First-principles data

V2O5 (P4/n)
functional: r2SCAN+rVV10
shear modulus: 38.2 GPa
Young's modulus: 87.2 GPa

rhombohedral Ta4Nb3 intermetallic (R-3m)
functional: r2SCAN
states at Fermi level with spin-orbit coupling: 1.26 per eV per atom
cohesive energy with spin-orbit coupling: 7.01 eV/atom

orthorhombic barium scandium oxide (Ba2ScO3) (Immm)
functional: r2SCAN
lowest optical phonon at the zone centre (negative if imaginary): 84.53 cm⁻¹

tetragonal Y3Rh2Sn intermetallic (P4/mmm)
functional: r2SCAN
mean Bader charge (Y): 1.57 e
mean Bader charge (Rh): -1.74 e
mean Bader charge (Sn): -1.23 e

orthorhombic BaLaAu2 intermetallic (Pmn21)
functional: r2SCAN
states at the Fermi level: 0.84 per eV per atom

hexagonal ReVS2Se2 (P-6m2), on the lattice of ZrVS2Se2
functional: HSE06
theoretical band gap: 0.00 eV

SrNi2In2 (I4/mmm)
functional: PBEsol
elastic constant C33: 110.4 GPa
elastic constant C44: 31.44 GPa
Drude plasma energy (mean over directions): 5.166 eV
Drude plasma energy (in the basal plane): 5.380 eV
Drude plasma energy (along c): 4.711 eV
resistivity times mean free path, ρλ (mean over directions): 10.80 10⁻¹⁶ Ω m²

tetragonal barium copper sulfide (BaCuS2) (P4/nmm)
functional: r2SCAN
energy of formation: -1.36 eV/atom

rhombohedral zirconium tin oxide (ZrSnO3) (R-3)
functional: r2SCAN+rVV10
field gradient Vzz (O): 4.98 ×10²¹ V/m²
field gradient's asymmetry (O): 0.15
quadrupole coupling size (O): 3.08 MHz
highest NQR line (O): 0.920 MHz

CaAgAl4Ge2 (R-3m)
functional: PET-OMat-S (machine-learned potential)
elastic constant C44: 32.80 GPa
Poisson's ratio (Hill average): 0.290
longitudinal speed of sound in a polycrystal: 5.038 km/s
transverse speed of sound in a polycrystal: 2.741 km/s
elastic Debye temperature: 331.1 K

monoclinic Ca4Te2SeS (P2/m), at 600 K
functional: r2SCAN+rVV10
lattice thermal conductivity (a): 2.8 W/(m K)
lattice thermal conductivity (b): 3.0 W/(m K)
lattice thermal conductivity (c): 2.9 W/(m K)

CaSnO3 (R-3)
functional: r2SCAN+rVV10
lattice thermal conductivity along a at 300 K by the Boltzmann equation in r2SCAN: 14.61 W/(m K)
lattice thermal conductivity along b at 300 K by the Boltzmann equation in r2SCAN: 14.61 W/(m K)
lattice thermal conductivity along c at 300 K by the Boltzmann equation in r2SCAN: 10.15 W/(m K)
free path beyond which half of the heat is carried at 300 K by the Boltzmann equation in r2SCAN: 79.7 nm
mean lattice thermal conductivity with one isotope of each element at 300 K by the Boltzmann equation in r2SCAN: 13.33 W/(m K)
share of the heat-carrying phonons' scattering that is by four-phonon collisions at 300 K by the Boltzmann equation in r2SCAN: 3.2 %
lab value: CaSnO3 (Pnma): thermal conductivity = 0.0333 W/(cm K) (ceramic, 338.6 K, sample density 5.08 g/cm3, water absorption 0.57%, longitudinal heat flow), thermal conductivity = 0.0333 W/(cm K) (338.6 K, specimen density 5.08 g/cm3, 0.57% water absorption)

TiO2-II, Ga-on-Ti substitution
functional: r2SCAN with HSE06 band edges
emission width at 300 K (electron capture at charge 0): 0.64 eV

Zn2PdO4 (Imma)
functional: r2SCAN
nearest neighbours (Zn–O): 1.93 Å
nearest neighbours (Pd–O): 2.01 Å

BaCuAl6 (P4/mmm)
functional: r2SCAN
wavelength (dip in reflectance): 740 nm
reflectance (dip in reflectance): 50 %

monoclinic hafnium zirconium selenide (Hf2ZrSe6) (Cm)
functional: DSH
theoretical band gap: 1.20 eV

monoclinic At2Br (C2), nanosheet, 4 layers
functional: r2SCAN+D3(BJ)
cleavage energy: 0.22 J/m2

F-43m ZnSe(110) on Fm-3m K2O(110), fit 3
functional: r2SCAN+rVV10 with HSE06 band edges
valence offset (film less substrate): -0.263 eV
conduction offset (film less substrate): -1.14 eV

tetragonal tantalum molybdenum silicide (Ta2MoSi2) (P4/mbm)
functional: HSE03
density of states within about 0.2 eV of the Fermi level: 0.454 states/eV per atom

monoclinic CaGe2O5, -2% uniaxial strain along [010]
functional: r2SCAN
lowest optical phonon at the zone centre (negative if imaginary): 85.97 cm⁻¹
mean electronic relative permittivity: 3.519
long-wavelength refractive index (mean over directions): 1.876

Li2ZnSnS4 (Pc)
functional: r2SCAN
strongest infrared line: 345 cm-1
strongest infrared line's intensity: 328 km/mol
total infrared intensity: 2547 km/mol
highest polar longitudinal frequency: 421 cm-1

cubic MgScPdIn intermetallic (F-43m)
functional: HSE06
bulk modulus: 82 GPa

tetragonal strontium platinum copper arsenide (Sr2Pt4CuAs3) (P-4m2)
functional: r2SCAN
mean interband ε2 from 800 to 2500 nm: 18

CuV6O15 (P1)
functional: r2SCAN+U
density: 3.86 g/cm³
energy above competing phases: 17 meV/atom
states at Fermi level: 0.21 per eV per atom